Computed values

Ba2Ge3MgZn4 (space group No. 115) was studied in DFT-r2SCAN, where its volume-specific absorption cross-section σ_abs/V of a small sphere in H₂O (400–700 nm) equals 12 μm²/μm³ and its volume-specific absorption cross-section σ_abs/V of a small sphere in H₂O (700–1350 nm) equals 5.3 μm²/μm³. Au8SnZn2 (space group No. 12) was studied in DFT-r2SCAN, where its volume-specific absorption cross-section σ_abs/V of a small sphere in H₂O (400–700 nm) equals 18 μm²/μm³ and its volume-specific absorption cross-section σ_abs/V of a small sphere in H₂O (700–1350 nm) equals 2.6 μm²/μm³. LaSc6Y (space group No. 187) was studied in DFT-r2SCAN, where its volume-specific absorption cross-section σ_abs/V of a small sphere in H₂O (400–700 nm) equals 18 μm²/μm³ and its volume-specific absorption cross-section σ_abs/V of a small sphere in H₂O (700–1350 nm) equals 5.8 μm²/μm³. Within DFT-r2SCAN, AgLa2Ni2 (space group No. 127) is found to have a volume-specific absorption cross-section σ_abs/V of a small sphere in H₂O (400–700 nm) of 19 μm²/μm³ and a volume-specific absorption cross-section σ_abs/V of a small sphere in H₂O (700–1350 nm) of 4.8 μm²/μm³. Cu10SrY (space group No. 47) was studied in DFT-r2SCAN, where its volume-specific absorption cross-section σ_abs/V of a small sphere in H₂O (400–700 nm) equals 27 μm²/μm³ and its volume-specific absorption cross-section σ_abs/V of a small sphere in H₂O (700–1350 nm) equals 3.4 μm²/μm³. Within DFT-r2SCAN, Zr5CuAl2 (space group Pbam) is found to have a volume-specific absorption cross-section σ_abs/V of a small sphere in H₂O (400–700 nm) of 15 μm²/μm³ and a volume-specific absorption cross-section σ_abs/V of a small sphere in H₂O (700–1350 nm) of 4.6 μm²/μm³. Within DFT-r2SCAN, MgPdPtTi (space group No. 216) is found to have a volume-specific absorption cross-section σ_abs/V of a small sphere in H₂O (400–700 nm) of 19 μm²/μm³ and a volume-specific absorption cross-section σ_abs/V of a small sphere in H₂O (700–1350 nm) of 6.8 μm²/μm³. Si6TiV2 (space group No. 21) was studied in DFT-r2SCAN, where its volume-specific absorption cross-section σ_abs/V of a small sphere in H₂O (400–700 nm) equals 9.2 μm²/μm³ and its volume-specific absorption cross-section σ_abs/V of a small sphere in H₂O (700–1350 nm) equals 4.4 μm²/μm³. Al2HfTi (space group No. 123) was studied in DFT-r2SCAN, where its volume-specific absorption cross-section σ_abs/V of a small sphere in H₂O (400–700 nm) equals 16 μm²/μm³ and its volume-specific absorption cross-section σ_abs/V of a small sphere in H₂O (700–1350 nm) equals 6.8 μm²/μm³. Within DFT-r2SCAN, Al2Ga2In (space group No. 127) is found to have a volume-specific absorption cross-section σ_abs/V of a small sphere in H₂O (400–700 nm) of 2.3 μm²/μm³ and a volume-specific absorption cross-section σ_abs/V of a small sphere in H₂O (700–1350 nm) of 0.75 μm²/μm³. Ba2S4SrY (space group No. 10) was studied in r2SCAN+rVV10, where its volume-specific absorption cross-section σ_abs/V of a small sphere in H₂O (400–700 nm) equals 1.2 μm²/μm³ and its volume-specific absorption cross-section σ_abs/V of a small sphere in H₂O (700–1350 nm) equals 28 μm²/μm³. Within DFT-r2SCAN, PPaRu (space group No. 187) is found to have a volume-specific absorption cross-section σ_abs/V of a small sphere in H₂O (400–700 nm) of 12 μm²/μm³ and a volume-specific absorption cross-section σ_abs/V of a small sphere in H₂O (700–1350 nm) of 4.6 μm²/μm³.